BiSbTe3 (space group R3m), n-type conduction by HSE06 with spin–orbit coupling => S (300 K, doping 1e+18 cm⁻³) -83 uV/K, S (300 K, doping 1e+19 cm⁻³) -184 uV/K, S (300 K, doping 1e+20 cm⁻³) -48 uV/K
silver manganese gallium telluride (AgMn2GaTe4) (space group I-42m) by optB88-vdW (remark: not the ground state) => total magnetic moment per atom 1.2 Bohr magnetons per atom
Td-WTe2(001)/orthorhombic InBr(110) interface by r2SCAN+rVV10 => closest atomic contact across the interface 3.54 Å, dipole potential step across the interface -0.0443 eV
ZrP2S6 (space group P42/m), at 600 K by r2SCAN => a-axis lattice thermal conductivity of a single 100 nm grain 0.79 W m⁻¹ K⁻¹, b-axis lattice thermal conductivity of a single 100 nm grain 0.79 W m⁻¹ K⁻¹, lattice thermal conductivity along the c axis within a single 100 nm grain 0.90 W m⁻¹ K⁻¹